{"compound": "beta-BFO", "space_group": "Pnma, No. 62", "method": "r²SCAN+U", "me* along a [m₀]": 2.0, "electron mass parallel to the b-axis [m₀]": 2.2, "electron effective mass along c [m₀]": 2.3}